CsTi3Pb2Bi3 [P-3m1] by r²SCAN+rVV10 → cell volume V (9 atoms) 276.6 Å³